{"formula": "rhombohedral Ba3Te2O9", "sg": "No. 167", "xc": "r²SCAN", "calculated least direct gap with spin-orbit coupling [eV]": 3.41}
{"formula": "orthorhombic Sr5Sb4", "sg": "No. 64", "xc": "r2SCAN+rVV10", "calculated least direct gap with spin-orbit coupling [eV]": 0.63}
{"formula": "Tl2ThBr4Cl2", "sg": "C2/m", "xc": "r2SCAN+rVV10", "calculated least direct gap with spin-orbit coupling [eV]": 3.57}
{"formula": "monoclinic Tl2CaPtO6", "sg": "No. 14", "xc": "r²SCAN", "calculated least direct gap with spin-orbit coupling [eV]": 0.30}